Compound & Symmetry & Functional & Remark & Ratio of the lattice thermal conductivity in r2SCAN with dispersion forces at 300 K in the best direction to that in the worst & Lattice thermal conductivity in r2SCAN with dispersion forces at 300 K in the worst direction [W/(m K)] & Mean lattice thermal conductivity at 300 K by the Boltzmann equation in r2SCAN [W/(m K)] \\
\hline
BeCdGe$_2$As$_4$ & I-42m & Boltzmann equation in r2SCAN+rVV10 & without scattering by electrons & 1.39 & 12.64 & 15.91 \\